First-principles data

crystal  space group  system  observed  theory  remark  result
Sc2ZnGeO6  R3  -  -  HISS+SOC  -  calculated bandgap energy 6.42 eV
beta-Ga2O3  C2/m  Cl on O's site next to Ge on Ga's site  -  HSE06  -  binding energy E_b (energy cost of separating the pair) for Fermi level at the host's own trapped hole's level -0.83 eV; binding energy E_b (energy cost of separating the pair) for Fermi level in the middle of the gap -0.83 eV; binding energy E_b (energy cost of separating the pair) for Fermi level at the conduction band minimum -0.13 eV; binding energy E_b (energy cost of separating the pair) for neutral defects -0.13 eV
Cs2MoSCl5  I4mm  -  -  r2SCAN+U+rVV10  -  occupied Cl 3p band centre relative to the VBM -1.63 eV
zinc iron oxide  R-3, no. 148  -  ZnFe2O4 (Fd-3m): formation enthalpy -1.7314 eV/atom  r2SCAN+U  -  formation energy per atom -1.66 eV atom⁻¹
NaTl2VCl6  C2/m  -  -  r2SCAN+U+rVV10  -  shortest V–Cl bond length 2.39 Å; shortest Na–Cl bond length 2.70 Å; shortest Tl–Cl bond length 3.20 Å
Li2ScPaSe4  P2/m  -  -  r2SCAN  -  avg. Bader vol. (Li) 4.0 Å^3; avg. Bader vol. (Sc) 11.4 Å^3; avg. Bader vol. (Pa) 21.6 Å^3; avg. Bader vol. (Se) 34.0 Å^3
BaSrNi2Zn2Si4  C222  -  -  PBEsol  -  formation energy per atom -0.41 eV atom⁻¹
Dy2VO5  Pnma, no. 62  -  -  r2SCAN+U  without LO-TO splitting  maximum zone-center phonon frequency (no LO-TO splitting) 917 cm⁻¹